## CrO5Ta [Pnma]
r2SCAN+U results
D(E_F): 0.16 per eV per atom

## Bi2Ti5 [C2/m]
DFT (r2SCAN) results
D(E_F): 0.84 per eV per atom